First-principles data

1. orthorhombic FeMn2S4 (space group Imma): r²SCAN magnetisation 0.36 T, spin polarisation at Fermi level 100 %